First-principles data

Task: estimate the r2SCAN+rVV10 result for orthorhombic HfHCl3 (space group Ima2).
Answer: hull distance 130 meV atom⁻¹, E_coh 4.17 eV atom⁻¹, volumetric mass density 2.96 g cm⁻³ and formation enthalpy with spin-orbit coupling -1.579 eV atom⁻¹

Task: estimate the DFT (r2SCAN) result for monoclinic NaLi2(NH)(NH2) (space group Pm).
Answer: hull distance 16 meV atom⁻¹, E_coh 3.08 eV atom⁻¹ and volumetric mass density 1.58 g cm⁻³